Calculated properties

When SrBe2N2 (I4/mcm) is calculated with r²SCAN, the cell volume V (Z = 4) is 237.0 Å³.
When Sm3Hg5 (Cmcm) is calculated with r²SCAN, the unit-cell volume (Z = 4) is 817.3 Å³.
When Hg3Ga2Br8 (P-1) is calculated with r2SCAN+rVV10, the unit cell volume (Z = 1) is 397.4 Å³.
When NiMnO2 (Fd-3m) is calculated with r2SCAN+U, the cell volume (Z = 16) is 638.1 Å³.
When Cs2S (P42/mnm) is calculated with PBE, the volume of the conventional unit cell (Z = 2) is 335.5 Å³.
When stumpflite (PtSb) is calculated with PET-OMat-S (machine-learned potential), the conventional cell volume is 85.43 Å³ and the number of atoms in the cell is 4.
When In2Sc4AlN7 (Imm2) is calculated with PBE, the cell volume V (28 atoms) is 324.5 Å³.
When α-zirconium nitride iodide is calculated with rev-vdW-DF2, the unit-cell volume is 145.6 Å³ and the number of formula units Z is 2.
We ran r²SCAN on YAg4Zn2 (I4/mmm) and found that its unit cell volume (Z = 2) is 253.0 Å³.
We ran SCAN on Sc3TiO (Pm-3m) (remark: not the ground state) and found that its conventional cell volume is 89.71 Å³ and its number of atoms in the cell is 5.
When AuPdSi2 (Cmcm) is calculated with PET-OMat-S (machine-learned potential) (remark: doubtful: it relaxed to a cell whose proportions differ from the given one's by over 8%), the unit cell volume is 262.1 Å³ and the number of atoms in the cell is 16.
We ran r²SCAN on Mo2ReAlSi5 (Fmm2) and found that its unit cell volume (Z = 4) is 482.0 Å³.
When bismuth niobate (I4_1/amd) is calculated with r²SCAN, the cell volume V is 376.5 Å³, the number of formula units Z is 4 and the volume per atom is 15.69 Å³.
We ran r2SCAN+D4 on B6P3AsSb2 (P3m1) and found that its unit cell volume is 167.7 Å³ and its number of formula units Z is 1.
We ran MACE-MPA-0 (machine-learned potential) on RbMg4YAs4 (P2/m) and found that its unit cell volume is 249.5 Å³, its number of atoms in the cell is 10 and its volume per atom is 24.95 Å³.
When LaCrB4 (Pbam) is calculated with r²SCAN, the unit-cell volume (24 atoms) is 264.2 Å³.
When Sr3Ti2HfO9 (P4/mmm) is calculated with LDA, the unit cell volume (Z = 1) is 182.3 Å³.
We ran HSE06 on Sn4HgSeTe4 (I4mm) and found that its conventional cell volume (20 atoms) is 609.1 Å³ and its volume per atom is 30.46 Å³.
We ran HISS on Zr2VW (R-3m) (remark: doubtful) and found that its unit cell volume (hexagonal axes, Z = 3) is 232.3 Å³.
When In2AlP2Sb (Imm2) is calculated with PBEsol, the unit-cell volume is 317.0 Å³, the number of formula units Z is 2 and the volume per atom is 26.42 Å³.
We ran PBE on Mn2PtBe3 (P6_3/mmc) and found that its unit-cell volume (12 atoms) is 132.7 Å³.
When Ti3Te2S4 (P-3m1) is calculated with r2SCAN+rVV10, the cell volume (9 atoms) is 194.5 Å³.
We ran PBEsol on Ca2PtO4 (Cmmm) and found that its unit cell volume is 200.1 Å³ and its number of formula units Z is 2.
When pyrite-type zinc diselenide is calculated with LDA, the cell volume (Z = 4) is 238.5 Å³.